## SrCo2O4 in Pnma, No. 62, (011) slab, NSP calculation
r²SCAN results
surface energy: 1.43 J/m2

## RuAs4 in P-1, No. 2
HSE results
calculated band gap: 1.17 eV